AgGaTe2 (space group R3m, No. 160) / HSE / unit-cell volume (hexagonal axes, 12 atoms) 377.8 Å³
CuWO3 (space group P4mm) / r²SCAN / unit-cell volume 403.8 Å³ / number of formula units Z 6